Computed values

Tb-Mg-Ni compound Tb₂Mg₃Ni₂ (Cmmm) by r²SCAN → B_0 55 GPa
Sr₂MnNi₃Ge₄ (strontium manganese nickel germanide) (P-4m2) by r²SCAN → B_0 86 GPa